Computed values

Cu12SbO4(PO4)3 in P3m1, no. 156 by r²SCANh → total magnetization 0.00 μB per formula unit
YbGd2In3 in P-3m1, no. 164 by HSE (remark: another spin order may be lower) → total magnetization 14.73 μB per formula unit